SSe7Sn3Ti (P3m1, no. 156), at 4 GPa by PBEsol+DMFT => maximum long-time d-shell magnetic moment in the paramagnetic phase 0.044 Bohr magnetons, highest instantaneous on-site magnetic moment of the d electrons 1.452 Bohr magnetons
Sb2V (I4/mcm, no. 140) by PBEsol+DMFT => maximum long-time d-shell magnetic moment in the paramagnetic phase 0.504 Bohr magnetons, highest instantaneous on-site magnetic moment of the d electrons 1.954 Bohr magnetons, effective mass enhancement 1.417
Hf2N5V3 (P-6m2, no. 187) by PBEsol+DMFT => maximum long-time d-shell magnetic moment in the paramagnetic phase 0.131 Bohr magnetons, highest instantaneous on-site magnetic moment of the d electrons 1.675 Bohr magnetons, effective mass enhancement 1.127
CoNiPd10 (I4/mmm, no. 139) by PBEsol+DMFT => maximum long-time d-shell magnetic moment in the paramagnetic phase 1.927 Bohr magnetons, highest instantaneous on-site magnetic moment of the d electrons 2.040 Bohr magnetons